Computed values

1. SnSc4CSb [Cmcm]: DFT (r2SCAN) computed band gap including spin-orbit coupling 0.00 eV
2. 2H-MoS2, fluorine replacing sulfur adjacent to selenium replacing sulfur: hybrid DFT (HSE06) total magnetic moment in charge state +1 0 μ_B
3. C11H7O3Re [P-1]: r2SCAN+rVV10 average net Bader charge per Re atom 1.28 e, average net Bader charge per H atom 0.10 e, average net Bader charge per C atom 0.15 e, average net Bader charge per O atom -1.22 e
4. PbBaSe2 [P6_3/mmc]: HSE12+SOC ΘD (elastic) 197.1 K
5. CrYbF6 [R-3]: r2SCAN+U shifted to the HSE06 gap real part of the refractive index at 589 nm with the electric field perpendicular to c 1.47, refractive index at 589 nm for light polarized along c 1.49
6. PtNiCo4 [P6/mmm]: hybrid DFT (HSE06) computed energy gap 0.00 eV
7. InAu4Ag5 [C2/m]: DFT (r2SCAN) Im ε_inter at ħω = 3 eV 4.9, Im ε_inter at ħω = 5 eV 4.0
8. SnMn2O6 [P4_2/mnm]: r2SCAN+U ΔHf -1.83 eV per atom
9. Be2TeS [I-42d], phosphorus replacing sulfur: hybrid DFT (HSE06) (remark: further charges may be stable) (0/1−) thermodynamic transition level above the valence band edge 0.65 eV, (0/1−) thermodynamic transition level below the conduction band edge 2.34 eV
10. Co2Fe4Li5As6 [P4mm]: PBEsol+DMFT at 600 K with a fixed double counting, paramagnetic DMFT spectral gap in the paramagnetic state 0.0 eV, mass enhancement m*/m from DFT+DMFT 2.56, linear specific-heat coefficient γ (DMFT, per f.u.) 69.6 mJ/(mol K²), largest single-axis instantaneous local moment from dynamical mean-field theory 2.18 μ_B, maximum persistent local moment μ_loc (one Cartesian component, paramagnetic DMFT) 1.33 μ_B
11. 413 MAX phase Ti4AlN3: DFT (r2SCAN) density ρ 4.81 g/cc, decomposition energy ΔEd (compound minus competing phases) -23 meV atom⁻¹, atomisation energy per atom 6.23 eV per atom, DOS at the Fermi level 0.15 per eV per atom; vs measured: density = 4.7 g/cm³ (413 MAX phase)
12. Bi4Mg5Ca [P-3m1], conduction-band electrons: HSE06 with spin–orbit coupling thermoelectric power at 900 K and a carrier density of 1e+18 cm⁻³ -77 uV/K, thermoelectric power at 900 K and a carrier density of 1e+19 cm⁻³ -85 uV/K, thermoelectric power at 900 K and a carrier density of 1e+20 cm⁻³ -132 uV/K, thermoelectric power at 900 K and a carrier density of 1e+21 cm⁻³ -51 uV/K
13. PtCaGe [P31m], neutral platinum interstitial, supercell size: 27 atoms: DFT-PBEsol DOS near EF (about ±0.4 eV) 0.368 states/eV per atom
14. PdIrLa2 [P2_1/m]: DFT (r2SCAN) ρλ product along the least favorable axis 20.2 ×10⁻¹⁶ Ω m²
15. HgGaAlGeAs4 [P222]: DFT (r2SCAN) density ρ 5.77 g/cc, decomposition energy ΔEd (compound minus competing phases) 78 meV atom⁻¹, atomisation energy per atom 3.00 eV per atom
16. Mg2SnSiP4 [I-4]: GW (G0W0@r2SCAN) computed energy gap 2.57 eV